First-principles data

C₃Mo₂Y₂ (No. 12) by DFT-r2SCAN => C11 289 GPa, C12 102 GPa, C13 121 GPa, C22 286 GPa, C23 63.4 GPa, C33 365 GPa